| Compound | Space group | Method | Energy of formation [eV/atom] | measured |
|---|---|---|---|---|
| orthorhombic Mn3Pd4Cu | Fmmm | r2SCAN | -0.46 | - |
| rhombohedral SrCaNBr | R3m | r2SCAN | -1.56 | - |
| B2 CsBr | - | r2SCAN+rVV10 | -2.06 | formation enthalpy -406 kJ/mol (298 K) |
| Sr6N2BiP | Fm-3m | PET-OMAD-S+D3(BJ) (machine-learned potential) | -1.01 | - |
| monoclinic Eu2MgNbO6 | P2_1/c | r2SCAN | -3.23 | - |
| orthorhombic C2H8I3N | Pccn | r2SCAN+rVV10 | -0.26 | - |
| monoclinic Y8RhAg2 | C2/m | r2SCAN | -0.27 | - |
| rhombohedral BaZn2(PO4)2 | R-3 | r2SCAN | -2.48 | - |